Computed values

FeB-type SiTh by B3LYP → unit cell volume 203.7 Å³, number of formula units Z 4, volume per atom 25.46 Å³